First-principles data

Within r2SCAN meta-GGA, recoil-free γ-ray resonance absorption by antimony-121 in Sb₅Ti₁₁ (space group I422, no. 97) is found to have a ⟨δ⟩ relative to InSb of 2.28 mm/s.
Within r²SCAN+rVV10, recoil-free γ-ray resonance absorption by antimony-121 in CoPdSb₆ (space group C2/m, no. 12) is found to have a ⟨δ⟩ relative to InSb of -1.12 mm/s.